Computed values

* Ag3IBr2 (P-3m1): r2SCAN cell volume (Z = 1) 154.2 Å³
* CsCuF3 (I4/mcm): PBEsol cell volume 325.4 Å³, number of formula units Z 4
* Li4CoH4 (I4/m): r2SCAN+rVV10 cell volume 146.2 Å³, number of formula units Z 2
* CaAg2Al2 (P4/nmm): HISS cell volume (Z = 2) 210.1 Å³
* Ag2Cu2PF (P4mm): r2SCAN cell volume 93.83 Å³, number of formula units Z 1
* SnO2 (R32): PBE cell volume (hexagonal axes) 728.7 Å³, number of formula units Z 9
* YCoOsGe2 (I-4m2): OFR2 cell volume 165.5 Å³, number of formula units Z 2, volume per atom 16.55 Å³
* Hf3Nb3Sb2 (R32): r2SCAN+rVV10 cell volume (hexagonal axes) 471.1 Å³, number of formula units Z 3
* Cu8As (I4/mmm): r2SCAN cell volume (Z = 2) 216.4 Å³, volume per atom 12.02 Å³
* SiO2 (C2221): BKS (force field) cell volume (24 atoms) 355.5 Å³
* delta-HfN: rSCAN cell volume (8 atoms) 91.54 Å³, volume per atom 11.44 Å³
* NbCu2 (I4/mmm): optB88-vdW cell volume (Z = 2) 84.06 Å³
* PbCdSSe (P63mc): PET-OMat-S (machine-learned potential) cell volume 238.6 Å³, number of atoms in the cell 8
* LiOH (P4/nmm): HSE06 cell volume 56.88 Å³, number of formula units Z 2
* Ta4WRu (P4/mmm): PBEsol cell volume (Z = 1) 99.15 Å³
* Ba2VO4 (I4/mmm): PET-OMat-S (machine-learned potential) cell volume 221.4 Å³, number of formula units Z 2, volume per atom 15.81 Å³
* Ti2Ni2GeSi (Pmc21): SevenNet-l3i5 (machine-learned potential) cell volume 163.4 Å³, number of formula units Z 2
* SrTiC (Pmmn): r2SCAN cell volume 139.9 Å³, number of atoms in the cell 6, volume per atom 23.31 Å³
* CsK3Sc4Te8 (Imm2): PET-OMat-S (machine-learned potential) cell volume 1089 Å³, number of formula units Z 2, volume per atom 34.04 Å³
* Ta2B (I4/mcm): PBEsol cell volume (Z = 4) 160.6 Å³
* NaLuP2S6 (P-1): r2SCAN cell volume (Z = 2) 445.2 Å³
* CsRbPdHgI6 (I-4m2): PBE cell volume (Z = 2) 893.2 Å³
* FeMoO3 (Pnma): r2SCAN+U cell volume (Z = 4) 244.0 Å³
* Cs16Rb8La8H4OF42 (P1): r2SCAN cell volume (79 atoms) 1928 Å³, volume per atom 24.40 Å³
* La3Al4Si6 (P-3m1): r2SCAN cell volume 282.9 Å³, number of atoms in the cell 13, volume per atom 21.76 Å³
* Li6CSe (R-3m): AM05 cell volume (hexagonal axes) 292.2 Å³, number of formula units Z 3
* MnTe2 (Pa-3): PBE cell volume 290.2 Å³, number of formula units Z 4
* CaInO6I (P312): HSE06 cell volume (9 atoms) 123.0 Å³, volume per atom 13.66 Å³
* NiIrWO6 (Cmm2): r2SCAN cell volume 384.1 Å³, number of atoms in the cell 36, volume per atom 10.67 Å³
* Hf3NbSe8 (R-3m): r2SCAN+rVV10 cell volume (hexagonal axes) 901.8 Å³, number of formula units Z 3, volume per atom 25.05 Å³
* RbLaMnO3 (C2/m): PBE+U cell volume 427.0 Å³, number of atoms in the cell 24, volume per atom 17.79 Å³
* W2CuAl4Si (Pmm2): r2SCAN cell volume 113.2 Å³, number of atoms in the cell 8, volume per atom 14.15 Å³